DFT results

[r²SCAN] Y3Au2Ga in P4/mmm: plasma energy = 4.22 eV, square root of the mean-square Fermi velocity = 5.44 ×10⁵ m/s, electrical resistivity times electron MFP = 16.1 ×10⁻¹⁶ Ω m², minimum plasma frequency = 3.86 eV, maximum plasma energy ħω_p = 4.38 eV, figure of merit ρλ along the optimal transport axis = 15.2 ×10⁻¹⁶ Ω m²
[r²SCAN] SrNi2AsN in Cmcm: plasma energy = 2.17 eV, square root of the mean-square Fermi velocity = 2.45 ×10⁵ m/s, electrical resistivity times electron MFP = 28.1 ×10⁻¹⁶ Ω m², minimum plasma frequency = 1.60 eV, maximum plasma energy ħω_p = 2.87 eV, figure of merit ρλ along the optimal transport axis = 17.8 ×10⁻¹⁶ Ω m²